Calculated properties

| compound | space group | theory | remark | result |
|---|---|---|---|---|
| monoclinic tungstia | P21/c, No. 14 | PET-OMAD-S (machine-learned potential) | - | volume of the unit cell (32 atoms) 440.3 Å³ |
| triclinic N2S5O6 | P1, No. 1 | r2SCAN+D4 | - | unit cell volume 214.9 Å³; number of formula units Z 1 |
| tolbachite (copper dichloride) | C2/m, No. 12 | DFT-PBE | - | unit cell volume 167.6 Å³; number of formula units Z 2 |
| rhombohedral Ni2Co3Ru2 | R3m, No. 160 | SevenNet-0 (machine-learned potential) | not the ground state | conventional cell volume (hexagonal axes, Z = 3) 251.7 Å³ |
| hexagonal V2KRbH6 | P-6m2, No. 187 | r2SCAN+rVV10 | - | conventional cell volume 149.5 Å³; number of formula units Z 1; volume per atom 14.95 Å³ |
| TaPd2 | I4/mmm | DFT-r2SCAN | - | unit cell volume (Z = 2) 94.74 Å³; volume per atom 15.79 Å³ |
| Ni5Pd3 | P4/mmm | DFT-r2SCAN | - | unit cell volume 98.16 Å³; number of atoms in the cell 8 |
| AuCu3-type Pd3Y | - | vdW-DF3-opt2 | - | cell volume 68.36 Å³; number of formula units Z 1; volume per atom 17.09 Å³ |